Calculations on MoFe4 [Fmmm] with r²SCAN+rVV10 yield a net magnetic moment of 1.9 μB/atom.
Calculations on Sr2PdPt3Sn4 [P-4m2] with r²SCAN yield a field gradient Vzz (Sr) of 1.28 ×10²¹ V/m², a field gradient's asymmetry (Sr) of 0.54, a quadrupole coupling size (Sr) of 9.44 MHz, a highest NQR line (Sr) of 1.53 MHz, a field gradient Vzz (Pd) of 4.80 ×10²¹ V/m² and a field gradient's asymmetry (Pd) of 0.00.
Calculations on MgGaSn2 [Cmmm] with r²SCAN yield a plasma frequency of 9.07 eV, a rms Fermi velocity of 13.1 ×10⁵ m/s, a resistivity times mean free path of 8.27 ×10⁻¹⁶ Ω m², a lowest plasma frequency of 8.22 eV, a highest plasma frequency of 9.61 eV and a resistivity times mean free path along best axis of 7.58 ×10⁻¹⁶ Ω m².
With r²SCAN, we obtain for Ba2TiPoO6 [Fm-3m] an energy above hull of 18 meV/atom, a cohesive energy of 5.46 eV/atom, a density of 7.05 g/cm³ and a formation energy with spin-orbit coupling of -2.590 eV/atom.
With r²SCANh, we obtain for orthorhombic perovskite PrGaO3 (remark: 4f levels left out) a calculated band gap of 5.5 eV.
Calculations on LiThPdGe2 [I-4m2] with r²SCAN yield a states at Fermi level with spin-orbit coupling of 0.25 per eV per atom.
Calculations on the (102) surface of MgGa2SiAs4 [I-4] with r²SCAN+rVV10 yield a surface energy of 0.8 J/m2.
Calculations on the (101) facet of Sr7Bi3O2 [I4/mmm] with r²SCAN yield a work function of 2.7 eV.
With r²SCAN, we obtain for Ba2Cu(BO3)2 [C2/m] a bulk over shear modulus of 2.57, a longitudinal sound speed of 4.69 km/s, a transverse sound speed of 2.38 km/s, a mean sound speed of 2.66 km/s, a Debye temperature of 332 K and a minimum lattice thermal conductivity of 0.92 W/(m K).
Calculations on LiSrCuF6 [P312] (+2.25% [1-100] uniaxial strain, lateral dimensions fixed) with HSE06 yield a lowest optical phonon at the zone centre (negative if imaginary) of 93.62 cm⁻¹.
Calculations on KNa3Zr2Se6 [C2/m] with r²SCAN+rVV10 yield a mean Bader basin volume (K) of 18.5 Å³, a mean Bader basin volume (Na) of 9.7 Å³, a mean Bader basin volume (Zr) of 13.8 Å³ and a mean Bader basin volume (Se) of 37.1 Å³.
With r²SCAN+rVV10, we obtain for C14H11NO4 [C2/c] an electrons per atom (filled shells, N 2p) of 3.6 and a band centre from the valence band top (filled shells, N 2p) of -5.98 eV.
With r²SCAN+SOC, we obtain for Ni8Ga2Al [Immm] a magnetic anisotropy constant of 0.35 MJ/m³, a magnetic anisotropy energy of 0.035 meV per magnetic atom and a spin magnetisation of 0.18 T.
Calculations on BaCu [R-3m] with vdW-DF2 yield a density of states within about 0.2 eV of the Fermi level of 0.533 states/eV per atom.
With r²SCAN+rVV10, we obtain for a-Ge30Sb36Te34 (remark: a learned potential made the glass; its conductivities tend to be high) a Cahill-Pohl minimum thermal conductivity at 300 K of 0.30 W/(m K), a Cahill-Pohl minimum thermal conductivity at high temperature of 0.30 W/(m K), a longitudinal speed of sound of 2.55 km/s and a transverse speed of sound of 1.42 km/s.
With r²SCAN, we obtain for LiLuCu2As2 [P-3m1] a plasma frequency of 1.46 eV, a rms Fermi velocity of 5.50 ×10⁵ m/s, a resistivity times mean free path of 132 ×10⁻¹⁶ Ω m², a lowest plasma frequency of 1.45 eV, a highest plasma frequency of 1.48 eV and a resistivity times mean free path along best axis of 129 ×10⁻¹⁶ Ω m².